Simulation summary

Rb<sub>2</sub>NaLiSe<sub>2</sub> (P-4m2); DFT-PBEsol; density: 3.528 g/cm³; mean distance to the nearest neighbour: 3.027 Å; lattice constant a: 4.710 Å; lattice constant c: 7.612 Å; mean distance from the Se site to its 4 nearest neighbours: 2.801 Å
AlSiTe3 (P-31m); SCAN; density: 4.83 g/cm³
Mg2Ga6Al (Amm2); DFT-r2SCAN; density: 5.00 g/cm³
Rh<sub>2</sub>As (Fm-3m); DFT-r2SCAN; density: 10.11 g/cm³; energy above competing phases: -120 meV/atom; cohesive energy: 5.10 eV/atom; states at Fermi level: 0.34 per eV per atom
YCo<sub>9</sub>Si<sub>4</sub> (I4/mcm); DFT-r2SCAN; density: 7.20 g/cm³; energy above competing phases: 9 meV/atom; cohesive energy: 5.07 eV/atom; states at Fermi level: 0.33 per eV per atom
FeAs<sub>2</sub>O<sub>4</sub> (P4<sub>2</sub>/mbc); r²SCAN+U; density: 4.38 g/cm³; energy above competing phases: 0 meV/atom
Sr<sub>2</sub>O(CN<sub>2</sub>) (C2/c); rev-vdW-DF2; density: 3.97 g/cm³; energy above competing phases: 58 meV/atom
Ag<sub>7</sub>Sn (Fm-3m); r²SCAN+rVV10; density: 10.30 g/cm³; energy above competing phases: 2 meV/atom; cohesive energy: 3.20 eV/atom; states at Fermi level: 0.20 per eV per atom